C₅H₄N₂O₃Se₂ (space group P1̄) | r²SCAN+D3(BJ) | volume of the unit cell: 372.4 Å³ | number of formula units Z: 2
HgMgO₂ (space group R3̄m) | HSE06 hybrid DFT | volume of the unit cell (hexagonal axes): 140.8 Å³ | number of formula units Z: 3 | volume per atom: 11.73 Å³
BiAgOSe (space group P4/nmm) | HSE06 hybrid DFT | volume of the unit cell: 151.7 Å³ | number of atoms in the cell: 8
Pt₃Fe (space group I4/mmm) | r2SCAN meta-GGA | volume of the unit cell: 117.7 Å³ | number of formula units Z: 2 | volume per atom: 14.71 Å³
L12 Pd₃Mn (space group Pm3̄m) | PW91 | volume of the unit cell: 60.56 Å³ | number of atoms in the cell: 4
quartz (SiO₂) (space group P3₂21) | rigid-ion Morse (force field) | volume of the unit cell (9 atoms): 114.1 Å³
ZnLu₂Se₄ (space group Fd3̄m) | r2SCAN meta-GGA | volume of the unit cell (56 atoms): 1436 Å³
Al₃N₂P (space group Imm2) | DFT (PBE) | volume of the unit cell: 160.0 Å³ | number of atoms in the cell: 12
Ga₄AlP₂Bi₂Sb (space group Cm) | PET-MAD-S 1.6 (machine-learned potential) | volume of the unit cell: 524.0 Å³ | number of atoms in the cell: 20
TaNbC2 (space group P4/mmm) | LAK | volume of the unit cell (4 atoms): 45.63 Å³
Al₃YCaO₇ (space group Cmm2) | r2SCAN meta-GGA | volume of the unit cell (Z = 4): 596.2 Å³
GaSiAs (space group P41212) | r²SCANh | volume of the unit cell: 539.0 Å³ | number of atoms in the cell: 24